r²SCAN+rVV10 predicts that a neutral As vacancy in Ga2SbAs (I-42d) (As-rich) has an unrelaxed formation energy E_f of 3.96 eV. r²SCAN+rVV10 predicts that the 121Sb Mössbauer spectrum of Sn6SbAs2Te3 (C2/m) has a δ_IS (Sb, rel. to InSb) of -0.93 mm/s and a quadrupolar coupling constant at the Sb nucleus of -0.60 mm/s. r²SCAN predicts that Sr4TiRuO8 (strontium titanium ruthenium oxide) (Cmmm) has an electron DOS effective mass of 34 m_0, an effective density of states in the conduction band at 300 K of 5e+21 cm^-3, an energy distance to the next-lowest conduction band with the same spin orientation of 0.00 eV, a m_h* of 1.9 m_0, a density of states effective mass of holes of 2.7 m_0 and an effective density of states in the valence band at 300 K of 1.1e+20 cm^-3. PBEsol + SOC gives CaIrGe3 (I4mm) a (1/ρ)(dρ/dT) at 300 K of 0.35 % per K, an electrical resistivity at 77 K of 5.9 uOhm cm, a ρ_wire (8 nm, 300 K, best of three axes) of 37 uOhm cm, a current-weighted carrier mean free path ℓ (300 K) of 6.5 nm, a Drude relaxation time at 300 K of 9.3 fs and an electronic thermal conductivity from the Wiedemann–Franz law at 300 K of 22 W/(m K). r²SCAN+U+rVV10 predicts that Al2TiBr8 (aluminum titanium bromide) (Pnnm) (temp. 300 K) has a frequency at which the normalised accumulated lattice thermal conductivity for 100 nm crystallites reaches 50% of 30 cm^-1 and a frequency at which the normalised accumulated lattice thermal conductivity for 100 nm crystallites reaches 90% of 114 cm^-1. r²SCAN+rVV10 and r²SCAN gives Cs2Se3 (Cmc21) a maximum squared thickness-shear coupling factor of 0.9 %, a maximum e_31,f of a clamped film of 0.17 C/m2 and a maximum thin-film energy harvesting figure of merit of 0.49 GPa. r²SCAN gives the Ca-Cu-Ag compound Ca4CuAg (C2/c) a ρ × λ (worst axis) of 27.6 ×10⁻¹⁶ Ω m². r²SCAN predicts that the Mg-In-Sn compound MgIn6Sn2 (P-3m1) has an In 5s PDOS at E_F (states/eV/In atom) of 0.096, an In 5p PDOS at E_F (states/eV/In atom) of 0.23, a Sn 5s PDOS at E_F (states/eV/Sn atom) of 0.051 and a Sn 5p PDOS at E_F (states/eV/Sn atom) of 0.33. r²SCAN with HSE06 band edges predicts that a Cl dopant on an O site (Cl_O) in inverse spinel O4SnZn2 (Imma) (8h position, fractional coordinates 0, 0.02, 0.23, optimal growth conditions for forming this defect) has a defect formation energy at the valence band maximum (q = +1) of -1.13 eV and a defect formation energy at the valence band maximum (q = 0) of 1.66 eV. r²SCAN+rVV10 gives Np2ZrS6 (neptunium zirconium sulfide) (C2/m) a b-axis electron effective mass of 8.3 m_0 and an a-axis electron effective mass of 30 m_0. r²SCAN gives the Ca-Zn-Ga compound CaZnGa (P6_3/mmc) a ρ × λ (worst axis) of 18.6 ×10⁻¹⁶ Ω m². LDA predicts that a neutral Ga vacancy (V_Ga) in Ti-Cu-Ga compound Ti6CuGa2 (P-62m) (27 atoms per supercell, pure elements as reference) (remark: doubtful: it includes the strain energy of another functional's geometry) has a defect formation energy of 3.4 eV. r²SCAN gives Mn4GaC2 (manganese gallium carbide) (Cmcm) a saturation magnetisation μ_0M_s of 1.52 T and a Fermi-level spin polarization of -5 %. r²SCAN+rVV10 predicts that C15H15FN2O2 (P-1) has a distance to the convex hull of 229 meV/atom, an E_coh of 4.97 eV/atom and a density of 1.45 g/cm3. r²SCAN gives P2Si2Zr5 (Cmce) an elastic stiffness constant C11 of 301 GPa, an elastic stiffness constant C12 of 76.7 GPa, an elastic stiffness constant C13 of 74.3 GPa, an elastic stiffness constant C22 of 287 GPa, an elastic stiffness constant C23 of 60.1 GPa and an elastic stiffness constant C33 of 288 GPa. HSE06 predicts that a F dopant on a C site adjacent to a Ga dopant on a Si site (F_C–Ga_Si) in 4H-CSi has a metastable E(1+/2+) - E_VBM of 1.64 eV, a metastable E_CBM - E(1+/2+) of 1.50 eV, a metastable E(0/1+) - E_VBM of 1.55 eV and a metastable E_CBM - E(0/1+) of 1.59 eV. r²SCAN gives SrLaAgSi3 (Fmmm) an EFG V_zz (Sr) of 0.21 ×10²¹ V/m², a strontium electric field gradient (EFG) asymmetry parameter of 0.78, a modulus of the strontium nuclear quadrupole coupling e²Qq/h of 1.52 MHz, a highest NQR transition frequency for Sr of 0.240 MHz, an EFG V_zz (La) of 1.19 ×10²¹ V/m² and a lanthanum electric field gradient (EFG) asymmetry parameter of 0.39. r²SCAN+rVV10 predicts that P4/mmm FePt(100) on P42/nmc HfO2(001), fit 2 (remark: this method failed a lab check: work of separation) has a work of separation W_sep of 1.31 J m-2. r²SCAN+rVV10 gives Mg2PtO4 (magnesium platinum oxide) (Imma) a density of 6.67 g/cm3, an energy relative to competing phases of 11 meV/atom and an E_coh of 5.04 eV/atom. r²SCAN gives LiNpMo2O8 (lithium neptunium molybdenum oxide) (C2) a conduction-band effective mass at 10° from the normal to the (001) plane of 1.2 m_0 and a conduction-band effective mass at 10° from the a axis of 2.2 m_0. r²SCAN + SOC predicts that the Mn-Fe-Ga compound MnFeGa (I4mm) has a spin magnetisation of 1.73 T. r²SCAN+rVV10 with HSE06 band edges predicts that an O self-interstitial (O_i) in In2MoO10Te2 (P2_1/c) has an E(0/2+) - E_VBM of 1.26 eV, an E_CBM - E(0/2+) of 2.66 eV, an E(2−/0) - E_VBM of 2.17 eV and an E_CBM - E(2−/0) of 1.74 eV. r²SCAN predicts that BS3Tl3 (P2_1/m) has an elastic stiffness constant C44 of 5.8 GPa, an elastic stiffness constant C55 of 5.6 GPa, an elastic stiffness constant C66 of 6.4 GPa, an elastic stiffness constant C15 of 0.6 GPa, an elastic stiffness constant C25 of 0.5 GPa and an elastic stiffness constant C35 of -2.5 GPa. r²SCAN+U predicts that CaMn2PuO6 (calcium manganese plutonium oxide) (Cm) has an avg. Bader vol. (Ca) of 11.5 Å^3, an avg. Bader vol. (Mn) of 7.1 Å^3, an avg. Bader vol. (Pu) of 16.5 Å^3 and an avg. Bader vol. (O) of 11.7 Å^3. r²SCAN+U predicts that MgNb2V2O8 (magnesium niobium vanadium oxide) (C2) has a distance to the convex hull of 72 meV/atom and a density of 4.38 g/cm3. r²SCAN gives Ca3N2 (R-3c) an EFG V_zz (Ca) of 6.33 ×10²¹ V/m², a calcium electric field gradient (EFG) asymmetry parameter of 0.48, a modulus of the calcium nuclear quadrupole coupling e²Qq/h of 6.24 MHz, a highest NQR transition frequency for Ca of 1.31 MHz, an EFG V_zz (N) of 0.98 ×10²¹ V/m² and a nitrogen electric field gradient (EFG) asymmetry parameter of 0.00. HSE06 gives La2ZnSnS5 (Cmc21) a calculated energy band gap of 1.1 eV. r²SCAN+rVV10 shifted to the HSE06 gap gives At4NaSc (P2/m) a calculated absorption threshold measured from the band-gap energy of 0.01 eV, a lowest photon energy with direct absorption coefficient α_dir ≥ 10 μm⁻¹ of 3.07 eV, a coefficient of direct absorption for 589 nm light of 0.00 per μm and a theoretical maximum power conversion efficiency of a 0.5 μm thick solar cell from direct absorption of 16.1 %. PBEsol predicts that Ca4PbTe5 (calcium lead telluride) (I4/mmm) (applied [100]–[001] shear of +5.4%) has a wavenumber of the lowest-lying optical phonon at the Brillouin zone centre (negative if imaginary) of 26.63 cm^-1. r²SCAN predicts that ScVRh2Sb2 (scandium vanadium rhodium antimonide) (Pmn2_1) has a distance to the convex hull of 0.0 meV/atom, an E_coh of 4.93 eV/atom, a density of 7.82 g/cm3 and a spin-orbit-corrected formation energy per atom of -0.816 eV/atom. r²SCAN gives the Ni-Ir compound NiIr (C2/m) an avg. Bader vol. (Ni) of 9.8 Å^3 and an avg. Bader vol. (Ir) of 15.3 Å^3. EAM (force field) predicts that the Ta-Co compound Ta7Co (Pm-3) has a cell volume per atom of 18 Å³ per atom.